First-principles data

Task: estimate the r2SCAN with HSE06 band edges result for N vacancy in Al7BN8 (Cm) (site 2a at 0.42 0 0.67, in the growth that favours it most).
Answer: formation energy with Fermi level in mid gap 1.08 eV